| Compound | Space group | Functional | Result |
|---|---|---|---|
| Ni1 Te8 Zr4 | P-3m1, #164 | r²SCAN | unit-cell volume (13 atoms) 364.3 Å³; volume per atom 28.02 Å³ |
| C3 Ca3 Cl2 | Cmcm, #63 | r²SCAN | unit-cell volume 591.7 Å³; number of atoms in the cell 32 |
| NaAlF4 | Cmcm | r2SCAN+rVV10 | conventional cell volume (Z = 4) 299.3 Å³; volume per atom 12.47 Å³ |
| In1 O3 Sc1 | R32, #155 | MACE-MPA-0 (machine-learned potential) | cell volume (hexagonal axes, Z = 6) 379.4 Å³ |
| VMo2 | P-3m1 | PET-OMat-S (machine-learned potential) | cell volume (3 atoms) 44.91 Å³ |
| As1 Bi4 Ga4 In4 Sb3 | R3m, #160 | GGA-PBEsol | unit cell volume (hexagonal axes) 1563 Å³; number of formula units Z 3; volume per atom 32.57 Å³ |
| Al4 As3 In2 N3 | P3m1, #156 | r²SCAN | volume of the unit cell (Z = 1) 213.3 Å³ |
| Li3IrIn4 | I4/mmm | r2SCAN+rVV10 | conventional cell volume (16 atoms) 277.0 Å³ |
| beryllium | P6_3/mmc, #194 | GGA-PBE | conventional cell volume 15.82 Å³; number of atoms in the cell 2; volume per atom 7.911 Å³ |
| Al2 Cu1 Fe2 Ga1 | I4/mmm, #139 | PET-OMat-S (machine-learned potential) | unit cell volume (Z = 4) 296.4 Å³ |
| GeS | Cmcm | rev-vdW-DF2 | volume of the unit cell (Z = 4) 161.3 Å³ |
| Fe7Si2O12 | C2/c | rMS-RPBEl | volume of the conventional unit cell 876.1 Å³; number of formula units Z 4; volume per atom 10.43 Å³ |